First-principles data

formula & symmetry & functional & result & experimental value \\
\hline
indium telluride InTe & P4/m, no. 83 & r²SCAN+rVV10 & energy above hull 128 meV/atom; cohesive energy 2.89 eV/atom; states at Fermi level 0.26 per eV per atom; unenhanced Sommerfeld coefficient 1.24 mJ/(mol K²); density 5.53 g/cm³; formation energy with spin-orbit coupling -0.306 eV/atom & InTe (I4/mcm): formation enthalpy -0.373 eV/atom (298 K); InTe (tetragonal, I4/mcm): density 6.29 g/cm³ \\
strontium copper arsenide SrCuAs$_{2}$ & Cmcm, no. 63 & r²SCAN & energy above hull 26 meV/atom; cohesive energy 3.56 eV/atom; states at Fermi level 0.28 per eV per atom; unenhanced Sommerfeld coefficient 2.60 mJ/(mol K²); density 5.90 g/cm³ & - \\